First-principles data

In$_2$Se (Pn$\bar{3}$m) was studied in SOGGA11, where its unit cell volume (Z = 2) equals 372.9 Å³.